{"formula": "Sr₃C₄Te(130) slab", "sg": "Immm", "xc": "DFT-r2SCAN", "VBM depth below vacuum [eV]": 4.42}